Simulation summary

At the PBEsol level, BiMgCaSrSb (Cmc2_1) (remark: without LO-TO splitting) shows a highest zone-center phonon frequency of 252 cm-1.

At the r²SCAN0 level, Hf3Ca2O8 (C2/m) (remark: without LO-TO splitting) shows a highest zone-center phonon frequency of 681 cm-1.